Within PBE, hafnium [Fm$\bar{3}$m] (remark: doubtful: it includes the strain energy of another functional's geometry) is found to have an E − E$_{hcp}$ of 70.96 meV/atom. fcc rhenium was studied in PET-MAD-S 1.6 (machine-learned potential), where its E − E$_{hcp}$ equals 65.58 meV/atom.